Computed values

| crystal | space group | system | functional | result |
|---|---|---|---|---|
| Ti3Au4(100) surface | I4/mmm, no. 139 | 5.0 Å film | PBEsol+DMFT | electronic specific heat coefficient 46.536 mJ/(mol K²) |
| NiCu5Zn6 | Cmmm, no. 65 | - | r2SCAN meta-GGA | energy above the hull (EAH) 6 meV per atom; energy of cohesion 2.87 eV/atom; D(EF) 0.28 per eV per atom; band-structure Sommerfeld coefficient γ_band 7.8 mJ/(mol K²); density 8.66 g/cm³ |
| Y2Ni2Cu | Immm, no. 71 | - | r2SCAN meta-GGA | energy above the hull (EAH) 0.0 meV per atom; energy of cohesion 4.63 eV/atom; D(EF) 0.56 per eV per atom; band-structure Sommerfeld coefficient γ_band 6.55 mJ/(mol K²); density 6.71 g/cm³ |
| CoNi2 | C2/m, no. 12 | -1% uniaxial strain along [010] | PBEsol+DMFT | electronic specific heat coefficient 59.61 mJ/(mol K²) |
| Rh2Cu | I4/mmm, no. 139 | on the lattice of Au2Cu | PBEsol+DMFT | electronic specific heat coefficient 18.474 mJ/(mol K²) |
| Zr3Fe2Ir(110) surface | P4/mmm, no. 123 | 4.5 Å film | PBEsol+DMFT | electronic specific heat coefficient 46.302 mJ/(mol K²) |
| Pt3Ni7 | Pmm2, no. 25 | - | PBEsol+DMFT | electronic specific heat coefficient 133.6 mJ/(mol K²) |
| NbZn2 | P63/mmc, no. 194 | - | r2SCAN meta-GGA | energy above the hull (EAH) 0.0 meV per atom; energy of cohesion 3.35 eV/atom; D(EF) 0.39 per eV per atom; band-structure Sommerfeld coefficient γ_band 2.73 mJ/(mol K²); density 8.40 g/cm³ |
| SrNiBr6 | R-3m | on the lattice of RaNiBr6 | PBEsol+DMFT | electronic specific heat coefficient 2.904 mJ/(mol K²) |
| U3Ta2NbC6 | C2/m | - | r2SCAN meta-GGA | energy above the hull (EAH) 0.0 meV per atom; energy of cohesion 7.62 eV/atom; D(EF) 0.70 per eV per atom; band-structure Sommerfeld coefficient γ_band 19.9 mJ/(mol K²); density 13.24 g/cm³; formation energy E_f calculated with spin–orbit coupling (SOC) -0.618 eV/atom |
| Mg8RhIn2 | Immm, no. 71 | - | r2SCAN meta-GGA | energy above the hull (EAH) 19 meV per atom; energy of cohesion 2.37 eV/atom; D(EF) 0.29 per eV per atom; band-structure Sommerfeld coefficient γ_band 7.5 mJ/(mol K²); density 3.77 g/cm³ |
| Ba2ZnSbSe5 | Cmc21 | - | r2SCAN+rVV10 | energy above the hull (EAH) 68 meV per atom; energy of cohesion 3.80 eV/atom; D(EF) 0.36 per eV per atom; band-structure Sommerfeld coefficient γ_band 7.65 mJ/(mol K²); density 5.55 g/cm³; formation energy E_f calculated with spin–orbit coupling (SOC) -1.303 eV/atom |